{"compound": "AgHgSBr", "space_group": "No. 51", "system": "holes", "method": "HSE06 with spin–orbit coupling", "Seebeck coefficient S at T = 900 K and doping concentration 1e+18 cm⁻³ [μV/K]": 790, "Seebeck coefficient S at T = 900 K and doping concentration 1e+19 cm⁻³ [μV/K]": 591, "Seebeck coefficient S at T = 900 K and doping concentration 1e+20 cm⁻³ [μV/K]": 393, "Seebeck coefficient S at T = 900 K and doping concentration 1e+21 cm⁻³ [μV/K]": 193}
{"compound": "Li4TiO4", "space_group": "Cmcm", "system": "electrons", "method": "HSE06 with spin–orbit coupling", "remark": "The electrons are so heavy that they may hop rather than move in bands, which the calculation assumes", "Seebeck coefficient S at T = 900 K and doping concentration 1e+18 cm⁻³ [μV/K]": -824, "Seebeck coefficient S at T = 900 K and doping concentration 1e+19 cm⁻³ [μV/K]": -626, "Seebeck coefficient S at T = 900 K and doping concentration 1e+20 cm⁻³ [μV/K]": -427, "Seebeck coefficient S at T = 900 K and doping concentration 1e+21 cm⁻³ [μV/K]": -228}
{"compound": "strontium gallium tantalate", "space_group": "No. 87", "system": "holes", "method": "r²SCAN with spin–orbit coupling", "Seebeck coefficient S at T = 900 K and doping concentration 1e+18 cm⁻³ [μV/K]": 841, "Seebeck coefficient S at T = 900 K and doping concentration 1e+19 cm⁻³ [μV/K]": 642, "Seebeck coefficient S at T = 900 K and doping concentration 1e+20 cm⁻³ [μV/K]": 444, "Seebeck coefficient S at T = 900 K and doping concentration 1e+21 cm⁻³ [μV/K]": 248}
{"compound": "antimony(III) sulfide", "space_group": "No. 166", "system": "electrons", "method": "HSE06 with spin–orbit coupling", "Seebeck coefficient S at T = 900 K and doping concentration 1e+18 cm⁻³ [μV/K]": -305, "Seebeck coefficient S at T = 900 K and doping concentration 1e+19 cm⁻³ [μV/K]": -313, "Seebeck coefficient S at T = 900 K and doping concentration 1e+20 cm⁻³ [μV/K]": -139}
{"compound": "ErSeI", "space_group": "No. 59", "system": "electrons", "method": "hybrid DFT (HSE06)", "Seebeck coefficient S at T = 900 K and doping concentration 1e+18 cm⁻³ [μV/K]": -754, "Seebeck coefficient S at T = 900 K and doping concentration 1e+19 cm⁻³ [μV/K]": -556, "Seebeck coefficient S at T = 900 K and doping concentration 1e+20 cm⁻³ [μV/K]": -359, "Seebeck coefficient S at T = 900 K and doping concentration 1e+21 cm⁻³ [μV/K]": -172}
{"compound": "Zn4P6N12Se", "space_group": "No. 217", "system": "holes", "method": "r²SCAN with spin–orbit coupling", "Seebeck coefficient S at T = 900 K and doping concentration 1e+18 cm⁻³ [μV/K]": 857, "Seebeck coefficient S at T = 900 K and doping concentration 1e+19 cm⁻³ [μV/K]": 658, "Seebeck coefficient S at T = 900 K and doping concentration 1e+20 cm⁻³ [μV/K]": 460, "Seebeck coefficient S at T = 900 K and doping concentration 1e+21 cm⁻³ [μV/K]": 262}
{"compound": "Na3Ga(HPO4)(PO4)(OH)", "space_group": "No. 12", "system": "electrons", "method": "HSE06 with spin–orbit coupling", "Seebeck coefficient S at T = 900 K and doping concentration 1e+18 cm⁻³ [μV/K]": -545, "Seebeck coefficient S at T = 900 K and doping concentration 1e+19 cm⁻³ [μV/K]": -348, "Seebeck coefficient S at T = 900 K and doping concentration 1e+20 cm⁻³ [μV/K]": -165}
{"compound": "LaScMoO6", "space_group": "P312", "system": "holes", "method": "HSE06 with spin–orbit coupling", "Seebeck coefficient S at T = 900 K and doping concentration 1e+18 cm⁻³ [μV/K]": 843, "Seebeck coefficient S at T = 900 K and doping concentration 1e+19 cm⁻³ [μV/K]": 645, "Seebeck coefficient S at T = 900 K and doping concentration 1e+20 cm⁻³ [μV/K]": 446, "Seebeck coefficient S at T = 900 K and doping concentration 1e+21 cm⁻³ [μV/K]": 252}